crystal	space group	functional	net moment per formula unit [μB]
YTi3(BO3)4	R32	r²SCAN	0.00
double perovskite Cs2NaMoCl6	#225	HSE06	0.00
Fe3Rh4Al	#229	r²SCAN	13.33
InTe2	P-3m1	r2SCAN+rVV10	0.00